* Pb<sub>2</sub>SnGeTe<sub>4</sub> (No. 74): r2SCAN+rVV10 volume per atom 31.5 A^3/atom
* Hf<sub>2</sub>GeAs (No. 123): r2SCAN meta-GGA (remark: metallic, and in good metals electrons carry most of the heat) K/G 1.73, longitudinal wave velocity 4.65 km s⁻¹, shear sound velocity 2.66 km s⁻¹, Debye-averaged speed of sound 2.95 km s⁻¹, Debye temperature (Θ<sub>D</sub>) 325 K, minimum lattice thermal conductivity 0.76 W/m-K
* LaTaN<sub>2</sub>O (0 1 0) surface (No. 26), 11.3 Å film: MACE-MPA-0 (machine-learned potential) surface formation energy 1.31 J/m²
* spessartine (Mn<sub>3</sub>Al<sub>2</sub>Si<sub>3</sub>O<sub>12</sub>): r2SCAN+U calculated VBM–CBM gap 4.39 eV